{"formula": "Hf2VNb3N6", "sg": "P3m1", "xc": "MACE-MPA-0 (machine-learned potential)", "cell volume V (Z = 1) [Å³]": 130.7}